Simulation summary

Ta2RhAu in P4/mmm, #123; BEEF-vdW; volume of the unit cell (4 atoms): 67.08 Å³
CuGaTe2 in R3m, #160; GGA-PBE; unit-cell volume (hexagonal axes, 12 atoms): 352.6 Å³; volume per atom: 29.38 Å³
NaCl-type HfC; GGA-PBEsol; unit cell volume (Z = 4): 98.39 Å³
Li3Mg13Al13As4Se8S20 in P-42m; r2SCAN meta-GGA; cell volume: 1401 Å³; number of formula units Z: 1; volume per atom: 22.96 Å³